Sb3Se2 [R-3m], -3.6% biaxial strain in the (0001) plane, other dimensions held / HSE06 hybrid DFT / lowest optical phonon at the zone centre (negative if imaginary) 42.78 cm⁻¹